{"compound": "Hg2ZnTe3", "space_group": "Cc, no. 9", "method": "r²SCAN", "bulk modulus K [GPa]": 43}
{"compound": "Cu2Ge3O8", "space_group": "C2/m, no. 12", "method": "r²SCAN", "bulk modulus K [GPa]": 164}